Q: What does HSE06+SOC give for mobile holes (h⁺) in CaIn2O4 [Fd-3m]?
A: The maximum power factor per unit relaxation time (PF/τ) at 300 K is 39 ×10¹⁰ W/(m K² s), the maximum power factor per unit relaxation time (PF/τ) at 600 K is 47 ×10¹⁰ W/(m K² s) and the maximum power factor per unit relaxation time (PF/τ) at 900 K is 45 ×10¹⁰ W/(m K² s).

Task: estimate the HSE06+SOC result for mobile holes (h⁺) in BaAu2F12 [P-4m2].
Answer: maximum power factor per unit relaxation time (PF/τ) at 300 K 9.5 ×10¹⁰ W/(m K² s), maximum power factor per unit relaxation time (PF/τ) at 600 K 15 ×10¹⁰ W/(m K² s) and maximum power factor per unit relaxation time (PF/τ) at 900 K 15 ×10¹⁰ W/(m K² s)

Task: estimate the r2SCAN+SOC result for electrons in Ba3GeO [Pnma] (remark: The undoped crystal's own electrons and holes change the coefficient by 10 μV/K or more up to 10¹⁸ per cm³ at 600 K and up to 10¹⁹ at 900 K, and the second set's often at heavier doping and lower temperature too. Those values hang on the gap, and on giving electrons and holes the same relaxation time. r2SCAN usually makes a gap too narrow. HSE06 gives these bands a gap of 0.57 eV).
Answer: (PF/τ)_max (300 K, abs(S) ≥ 100 μV/K) 3.3 ×10¹⁰ W/(m K² s) and (PF/τ)_max (600 K, abs(S) ≥ 100 μV/K) 18 ×10¹⁰ W/(m K² s)

Q: What does r2SCAN+SOC give for electrons in BaZnOS [Cmcm]?
A: The (PF/τ)_max (600 K, abs(S) ≥ 100 μV/K) is 11 ×10¹⁰ W/(m K² s) and the (PF/τ)_max (900 K, abs(S) ≥ 100 μV/K) is 24 ×10¹⁰ W/(m K² s).

Q: What does HSE06+SOC give for electron carriers in Li2Ta4O11 [R-3c]?
A: The maximum power factor per unit relaxation time (PF/τ) at 300 K is 16 ×10¹⁰ W/(m K² s), the maximum power factor per unit relaxation time (PF/τ) at 600 K is 23 ×10¹⁰ W/(m K² s) and the maximum power factor per unit relaxation time (PF/τ) at 900 K is 24 ×10¹⁰ W/(m K² s).

Task: estimate the HSE06+SOC result for electron carriers in antiperovskite Sc3InC.
Answer: maximum power factor per unit relaxation time (PF/τ) at 300 K 3.4 ×10¹⁰ W/(m K² s), maximum power factor per unit relaxation time (PF/τ) at 600 K 12 ×10¹⁰ W/(m K² s) and maximum power factor per unit relaxation time (PF/τ) at 900 K 23 ×10¹⁰ W/(m K² s)

Task: estimate the r2SCAN+SOC result for electron carriers in Sr2PO3N [Pnma].
Answer: (PF/τ)_max (600 K, abs(S) ≥ 100 μV/K) 7.9 ×10¹⁰ W/(m K² s) and (PF/τ)_max (900 K, abs(S) ≥ 100 μV/K) 15 ×10¹⁰ W/(m K² s)

Q: What does r2SCAN+SOC give for electrons in CuTaO3 [C2/m]?
A: The maximum power factor per unit relaxation time (PF/τ) at 300 K is 12 ×10¹⁰ W/(m K² s), the maximum power factor per unit relaxation time (PF/τ) at 600 K is 11 ×10¹⁰ W/(m K² s) and the maximum power factor per unit relaxation time (PF/τ) at 900 K is 9.8 ×10¹⁰ W/(m K² s).